First-principles data

1. Al₂AsSb (P3m1): r²SCAN unit cell volume 104.4 Å³, number of formula units Z 1
2. MgZn2O3 (P-3m1): rigid-ion Morse (force field) unit cell volume 110.5 Å³, number of atoms in the cell 12
3. VCrSnC (P3̄m1): PET-OMat-S (machine-learned potential) unit cell volume (Z = 2) 106.5 Å³, volume per atom 13.32 Å³
4. GaAl₄P₂Sb₃ (R3m): SevenNet-l3i5 (machine-learned potential) unit cell volume (hexagonal axes) 776.9 Å³, number of atoms in the cell 30
5. RuAl₂ (Fddd): r²SCAN unit cell volume (Z = 8) 329.9 Å³
6. SnSiO₄ (Cmmm): GGA-PBEsol unit cell volume 119.2 Å³, number of formula units Z 2
7. BiIn₂S₄ (Imma): r²SCAN+rVV10 unit cell volume (28 atoms) 717.4 Å³
8. TaWIr₆ (P4/mmm): r²SCAN+rVV10 unit cell volume 117.1 Å³, number of atoms in the cell 8
9. KInSe2 (I-4m2): TPSS unit cell volume (Z = 2) 243.3 Å³, volume per atom 30.42 Å³
10. Sr₂InIrO₆ (C2/m): r²SCAN unit cell volume (20 atoms) 262.6 Å³
11. PbVF6 (R-3): GGA-PBEsol unit cell volume (hexagonal axes) 393.7 Å³, number of atoms in the cell 24
12. Na₄AlGaF₁₀ (C2/m): GGA-PBEsol unit cell volume 411.5 Å³, number of formula units Z 2
13. Fr2K2BrCl3 (Pm): r²SCAN unit cell volume 314.1 Å³, number of formula units Z 1
14. ZrTeSe (P3m1): HSE unit cell volume 91.95 Å³, number of atoms in the cell 3
15. Pb₂ZnF₆ (I4/mmm): r²SCAN+rVV10 unit cell volume 242.6 Å³, number of formula units Z 2
16. In₂AlAs₂Sb (Imm2): DFT-LDA unit cell volume (12 atoms) 329.0 Å³